DFT results

- Hg3ZnSe4 (space group R3m): DFT-HSE06 cell volume V (hexagonal axes, 24 atoms) 667.9 Å³
- tetragonal Al$_{2}$AuTi (space group P4/mmm): DFT-HSE06 unit cell volume 62.87 Å³, number of formula units Z 1
- orthorhombic Sn$_{2}$HfSiO$_{8}$ (space group Pmmm): DFT-HSE06 volume of the conventional unit cell (24 atoms) 266.7 Å³, volume per atom 11.11 Å³
- SrSiAsP (space group I212121): HISS unit cell volume (Z = 4) 385.1 Å³
- ScZr14Nb (space group Amm2): DFT-r2SCAN unit cell volume 738.2 Å³, number of formula units Z 2, volume per atom 23.07 Å³
- monoclinic TaHfGa$_{2}$N$_{5}$ (space group Pc): DFT-r2SCAN unit-cell volume 829.4 Å³, number of formula units Z 8, volume per atom 11.52 Å³
- inverse spinel magnesium ferrite (space group Imma): vdW-DF3-opt2 volume of the unit cell 288.7 Å³, number of atoms in the cell 28, volume per atom 10.31 Å³
- tetragonal ordered Mg$_{0.25}$Zn$_{0.75}$O (space group P-4m2): DFT-PBEsol cell volume V (8 atoms) 94.78 Å³
- triclinic CoGd$_{7}$I$_{12}$ (space group P1): r²SCAN+rVV10 unit cell volume (20 atoms) 730.8 Å³, volume per atom 36.54 Å³
- cubic RhScLiSb (space group F-43m): DFT (LDA) volume of the unit cell (16 atoms) 250.8 Å³, volume per atom 15.68 Å³
- WMo3S4Se4 (space group P3m1): PET-OMAD-S+D3(BJ) (machine-learned potential) conventional cell volume 209.6 Å³, number of formula units Z 1
- rhombohedral RhAg$_{2}$Cl$_{6}$ (space group R-3): r²SCAN+rVV10 volume of the conventional unit cell (hexagonal axes, 27 atoms) 597.0 Å³